First-principles data

Task: estimate the r2SCAN meta-GGA result for Ca2LaRh2 (space group Immm).
Answer: unit-cell volume (Z = 2) 248.1 Å³

Task: estimate the rev-vdW-DF2 result for Al2B4N5P (space group Amm2).
Answer: unit-cell volume (24 atoms) 261.2 Å³ and volume per atom 10.88 Å³

Task: estimate the r2SCAN+U result for FeOF (space group Pbam).
Answer: unit-cell volume 262.3 Å³, number of atoms in the cell 24 and volume per atom 10.93 Å³

Q: What does MACE-MPA-0+D3(BJ) (machine-learned potential) give for RuO$_4$ (space group C2/c, No. 15)?
A: The unit-cell volume (20 atoms) is 310.0 Å³.

Q: What does HSE06 hybrid DFT give for TaPt$_6$Al (space group P4/mmm, No. 123)?
A: The unit-cell volume (8 atoms) is 120.9 Å³.

Task: estimate the MACE-MPA-0 (machine-learned potential) result for Ti$_4$GaB$_2$S (space group P$\bar{6}$m2, No. 187).
Answer: unit-cell volume 111.0 Å³ and number of formula units Z 1

Q: What does vdW-DF3-opt2 give for titanite-type CaSi$_2$O$_5$ (space group C2/c, No. 15)?
A: The unit-cell volume (Z = 4) is 323.8 Å³ and the volume per atom is 10.12 Å³.

Q: What does PET-OMat-S+D3(BJ) (machine-learned potential) give for CuAu-ordered InGaSb$_2$?
A: The unit-cell volume (4 atoms) is 127.4 Å³.

Task: estimate the r2SCAN meta-GGA result for Ta$_4$WC$_4$ (space group P4/nmm, No. 129).
Answer: unit-cell volume 210.6 Å³ and number of formula units Z 2

Task: estimate the DFT (PBEsol) result for La$_3$ScO$_6$ (space group R3, No. 146).
Answer: unit-cell volume (hexagonal axes) 461.5 Å³ and number of formula units Z 3

Q: What does rVV10 give for Ge$_3$S$_5$Te (space group P31m, No. 157)?
A: The unit-cell volume is 198.3 Å³, the number of formula units Z is 1 and the volume per atom is 22.04 Å³.

Q: What does DFT-LDA give for Ru2PdPtO8 (space group Immm, no. 71)?
A: The unit-cell volume is 247.8 Å³ and the number of atoms in the cell is 24.